With r2SCAN, we obtain for Cl6SrTh (R-3) a lattice parameter along the a axis of 6.824 Å, a lattice parameter c of 19.51 Å, a D_calc of 3.371 g/cc, a mean distance to the closest neighbouring atom of 2.722 Å, a d_min(Cl–first shell) of 2.696 Å and a maximum first-shell bond length around chlorine of 2.907 Å.

With r²SCAN+rVV10, we obtain for FrUSe2 (P63/mmc) a heat of formation of -1.58 eV/atom.